Calculated properties

We ran r²SCAN on BaRh6Ge3Si (P-6m2) and found that its states at the Fermi level is 0.39 per eV per atom.
We ran r²SCAN on La6Pt2Sn (Immm) and found that its states at the Fermi level is 0.93 per eV per atom.
When RhBiSb (P21/c) is calculated with r²SCAN, the states at the Fermi level is 0.13 per eV per atom.
We ran r²SCAN on Mg3Pd2Al (Fd-3m) and found that its states at the Fermi level is 0.40 per eV per atom.
When Pd8Sb2S (C2/m) is calculated with r²SCAN, the states at the Fermi level is 0.35 per eV per atom.
We ran r²SCAN on Pt8Ga2Sb (C2/m) and found that its states at the Fermi level is 0.46 per eV per atom.
We ran r²SCAN on CaLaPd (P21/c) and found that its states at the Fermi level is 0.87 per eV per atom.
When MgNi4B (P6/mmm) is calculated with r²SCAN, the states at the Fermi level is 0.60 per eV per atom.
When Sc2ZrRh5B2 (P4/mbm) is calculated with r²SCAN, the states at the Fermi level is 0.20 per eV per atom.
When Ag12Te6Se (R-3) is calculated with r²SCAN, the states at the Fermi level is 0.46 per eV per atom.
When Ir2FeAl (P4/mmm) is calculated with r²SCAN, the states at the Fermi level is 0.36 per eV per atom.
We ran r²SCAN on Zr2RhGa3 (Cm) and found that its states at the Fermi level is 0.59 per eV per atom.
When Hf3AuN (Cmcm) is calculated with r²SCAN, the states at the Fermi level is 0.53 per eV per atom.
We ran r²SCAN on CaPd2Sb2 (I4/mmm) and found that its states at the Fermi level is 0.35 per eV per atom.
We ran r²SCAN on Sc3CSb (Cmmm) and found that its states at the Fermi level is 0.50 per eV per atom.
We ran r²SCAN on CaLa3Au2 (Pmc21) and found that its states at the Fermi level is 1.07 per eV per atom.
We ran r²SCAN on LaRh3Sn2 (P6mm) and found that its states at the Fermi level is 0.29 per eV per atom.
We ran r²SCAN on YPd2In (Fm-3m) and found that its states at the Fermi level is 0.48 per eV per atom.
We ran r²SCAN on Sc2PdIn (P4/mmm) and found that its states at the Fermi level is 0.60 per eV per atom.
When Mg2Fe12P7 (Pm) is calculated with r²SCAN, the states at the Fermi level is 0.40 per eV per atom.
We ran r²SCAN on Sr2Cu2Ga (C2/c) and found that its states at the Fermi level is 0.56 per eV per atom.
We ran r²SCAN on Y3PdGa3Ge2 (P-62m) and found that its states at the Fermi level is 0.38 per eV per atom.
When Sc3Br7Cl (Cm) is calculated with r2SCAN+rVV10, the states at the Fermi level is 0.40 per eV per atom.
We ran r²SCAN on Y2Ir3Si4 (Cmce) and found that its states at the Fermi level is 0.39 per eV per atom.
We ran r²SCAN on Ti2Ru (I4/mmm) and found that its states at the Fermi level is 0.94 per eV per atom.
We ran r2SCAN+rVV10 on Cs4IrH6 (R-3c) and found that its states at the Fermi level is 0.20 per eV per atom.
We ran r²SCAN on LaNi2Zn4 (P42/mnm) and found that its states at the Fermi level is 0.45 per eV per atom.
We ran r²SCAN on W3MnIr4 (I4/mmm) and found that its states at the Fermi level is 0.49 per eV per atom.
We ran r²SCAN on Ba3Ir4Si16 (I4/mmm) and found that its states at the Fermi level is 0.56 per eV per atom.
We ran r²SCAN on TiBiSb (Fmmm) and found that its states at the Fermi level is 0.29 per eV per atom.
We ran r²SCAN on Gd2FeCo2 (Immm) and found that its states at the Fermi level is 0.71 per eV per atom.
When RhPdZnIn (F-43m) is calculated with r²SCAN, the states at the Fermi level is 0.53 per eV per atom.